## LaVGeN [P4/nmm]
PBEsol+DMFT results
electronic heat capacity coefficient γ: 5.932 mJ/(mol K²)

## Ni2Co2GeSi [P4/mmm]
PBEsol+DMFT results
electronic heat capacity coefficient γ: 16.992 mJ/(mol K²)

## TaTiSe4 [P2/m]
PBEsol+DMFT results
electronic heat capacity coefficient γ: 6.678 mJ/(mol K²)

## InMoHf2 [P4/mmm]
PBEsol+DMFT results
electronic heat capacity coefficient γ: 5.596 mJ/(mol K²)

## Ti4Si3Ge [C2/m]
PBEsol+DMFT results
electronic heat capacity coefficient γ: 11.128 mJ/(mol K²)

## CoCaC [P4/nmm]
PBEsol+DMFT results
electronic heat capacity coefficient γ: 3.912 mJ/(mol K²)

## TaNiPt [C2/m], 2 + 2 superlattice
PBEsol+DMFT results
electronic heat capacity coefficient γ: 3.648 mJ/(mol K²)

## RhNiP [P-62m], (10-10) surface, 5.1 Å film
PBEsol+DMFT results
electronic heat capacity coefficient γ: 4.839 mJ/(mol K²)

## CrW2V5 [I4/mmm]
PBEsol+DMFT results
electronic heat capacity coefficient γ: 27.752 mJ/(mol K²)

## Cr4NbTi [F-43m]
PBEsol+DMFT results
electronic heat capacity coefficient γ: 10.680 mJ/(mol K²)

## MgNiAgIn [P-42m]
PBEsol+DMFT results
electronic heat capacity coefficient γ: 4.920 mJ/(mol K²)

## RuCoAl [Cmcm], +0.8% biaxial strain in the (001) plane
PBEsol+DMFT results
electronic heat capacity coefficient γ: 47.34 mJ/(mol K²)